DFT results

We ran vdW-DF2 on a neutral Cu-on-S antisite in a sheet of Cu2CrS4 (28-atom cell) and found that its calculated largest energy gap near the Fermi level is 0.417 eV and its calculated ε(lowest unoccupied) − ε(highest occupied) is 0.000 eV.
When ordered Mg0.5Hg0.5S [Pmc21] is calculated with DFT (r2SCAN), the volume is 24.3 A^3/atom.
When TiCrAs [P-62m] is calculated with DFT (r2SCAN), the ε′(633 nm) is 5.5 and the imaginary part of the relative permittivity at 633 nm is 27.
When Mg2NiIr [P4/mmm] is calculated with DFT (r2SCAN), the distance between the nearest magnesium and iridium atoms is 2.65 Å and the distance between the nearest magnesium and nickel atoms is 2.65 Å.